Calculated properties

Formula	Symmetry	Method	Remark	Result
GaSc₂YC	P4/mmm	HSE06	-	cell volume (Z = 1) 97.45 Å³; volume per atom 19.49 Å³
Sn₂ZnAg₂Pd₅	R3̄m	r2SCAN	-	unit cell volume (hexagonal axes, 30 atoms) 489.0 Å³; volume per atom 16.30 Å³
Ti₂PbBaO₆	Imm2	PBEsol	-	cell volume V 252.3 Å³; number of atoms in the cell 20; volume per atom 12.61 Å³
ordered InSe₀.₅S₀.₅	R3m	PBE+D3(BJ)	-	cell volume (hexagonal axes) 330.0 Å³; number of atoms in the cell 12
U₂BiN₂	I4/mmm	r2SCAN	-	conventional cell volume 195.3 Å³; number of formula units Z 2
TaTi3Au2	Amm2	HSE06	-	unit cell volume 205.0 Å³; number of atoms in the cell 12
Cd₃MgY₈Se₁₆	P4̄m2	r²SCAN+rVV10	-	volume of the conventional unit cell 792.1 Å³; number of formula units Z 1
OsMg₃H₈	C2	r2SCAN	-	cell volume V 218.4 Å³; number of atoms in the cell 24
InTlCuAgSe₄	I4̄	LDA	-	conventional cell volume 410.1 Å³; number of atoms in the cell 16; volume per atom 25.63 Å³
GaInTe₅	I4̄	r²SCAN+rVV10	-	volume of the conventional unit cell (14 atoms) 461.4 Å³
Li₃SI	R3	PBE+D3(BJ)	-	unit-cell volume (hexagonal axes) 300.8 Å³; number of formula units Z 3; volume per atom 20.05 Å³
Pt₂B	P6₃/mmc	MACE-MPA-0 (a learned potential that was trained on PBE), at its own relaxed structure and not DFT's	-	volume of the conventional unit cell 79.08 Å³; number of atoms in the cell 6; volume per atom 13.18 Å³
CrBiO₃	R32	r2SCAN	-	unit cell volume (hexagonal axes, 30 atoms) 385.4 Å³
RhEuRa₂O₆	Fm3̄m	r2SCAN	-	unit cell volume (40 atoms) 612.8 Å³; volume per atom 15.32 Å³
Zr3Sn8O22	P-1	r2SCAN	-	volume of the unit cell 796.6 Å³; number of formula units Z 2
cubic antiperovskite Sr₃AsN	-	r2SCAN	-	unit cell volume 131.6 Å³; number of formula units Z 1
K₂GeTeO₆	R3	r2SCAN	-	conventional cell volume (hexagonal axes, Z = 3) 427.5 Å³
Nb2WMoCo8	P3m1	PBEsol	-	volume of the conventional unit cell 143.0 Å³; number of formula units Z 1
AgInTe2	I-42d	MACE-MPA-0 (machine-learned potential)	-	volume of the conventional unit cell (Z = 4) 561.4 Å³
Mn2B	I4/mcm	PET-MAD-S 1.6 (machine-learned potential)	-	cell volume (12 atoms) 103.8 Å³
BiLaO₃	C2/m	MACE-MPA-0 (machine-learned potential)	-	volume of the conventional unit cell 376.0 Å³; number of atoms in the cell 20
CsAmS2	R-3m	r²SCAN+rVV10	-	unit-cell volume (hexagonal axes) 360.8 Å³; number of atoms in the cell 12
Ni₂FeMn	Pmmm	PBEsol	-	cell volume V 43.32 Å³; number of atoms in the cell 4
Zn₃Hf₃N	Fd3̄m	revTPSS	-	unit cell volume 1676 Å³; number of atoms in the cell 112
CuGeS3	P21/m	r²SCAN+rVV10	-	conventional cell volume (Z = 2) 204.6 Å³
ZnSiN₂	P3m1	PBE	-	cell volume V 43.30 Å³; number of formula units Z 1
GaSiAsSe	R3m	r2SCAN	-	unit-cell volume (hexagonal axes) 297.7 Å³; number of atoms in the cell 12
CdPd₂	C2/m	r²SCAN+SOC	-	volume of the unit cell 194.8 Å³; number of atoms in the cell 12
Sc₇N	P3̄m1	r2SCAN	-	unit cell volume (Z = 6) 1026 Å³
alpha-Cr₂Zr	-	r2SCAN	-	cell volume V (24 atoms) 359.2 Å³
Hf₃Mn₂Si₄	C2/m	PET-OMAD-S (machine-learned potential)	-	cell volume V (18 atoms) 268.9 Å³
cubic SnRuMn₂	F4̄3m	PBEsol	doubtful	conventional cell volume (Z = 4) 223.8 Å³; volume per atom 13.99 Å³